DFT results

Calculations on ScMg$_4$Al$_3$B$_{16}$ (scandium magnesium aluminum boride) in P6/mmm with r2SCAN meta-GGA yield a ΔH$_f$ of -0.3 eV/atom.

Calculations on the Fe-Co-Pt compound FeCo$_4$Pt$_5$ in Pmmm with r2SCAN meta-GGA yield a ΔH$_f$ of -0.2 eV/atom.

Calculations on Ba$_4$ZrTi$_3$O$_{12}$ (barium zirconium titanium oxide) in R$\bar{3}$m with r2SCAN meta-GGA yield a ΔH$_f$ of -3.4 eV/atom.

With DFT (PBEsol), we obtain for Ta$_5$Pb$_2$C$_3$ (tantalum lead carbide) in R$\bar{3}$m a ΔH$_f$ of -0.3 eV/atom.

With r2SCAN meta-GGA, we obtain for Cu$_3$TeS$_4$ in Pmn2$_1$ a ΔH$_f$ of -0.1 eV/atom.

Calculations on Bi2MnHfS6 in C2/m with r2SCAN+rVV10 yield a ΔH$_f$ of -1.0 eV/atom.

With DFT (PBEsol), we obtain for the Ti-Nb-Cu compound Ti$_3$NbCu$_2$ in P4/mmm a ΔH$_f$ of 0.0 eV/atom.

Calculations on NiNSe in P2$_1$/c with r2SCAN+rVV10 yield a ΔH$_f$ of -0.1 eV/atom.

With PET-OMAD-S (machine-learned potential), we obtain for MgLa$_2$IrRh$_2$Ga$_4$ in I2$_1$2$_1$2$_1$ a ΔH$_f$ of -0.7 eV/atom.

With r2SCAN meta-GGA, we obtain for the Sr-Ru-Zn compound Sr$_2$RuZn$_6$ in P$\bar{3}$m1 a ΔH$_f$ of -0.1 eV/atom.

Calculations on Ca$_2$Mn$_2$C$_3$ (calcium manganese carbide) in C2/m with r2SCAN meta-GGA yield a ΔH$_f$ of -0.1 eV/atom.

With r2SCAN meta-GGA, we obtain for MgRh$_4$B$_4$ (magnesium rhodium boride) in P4$_2$/nmc a ΔH$_f$ of -0.4 eV/atom.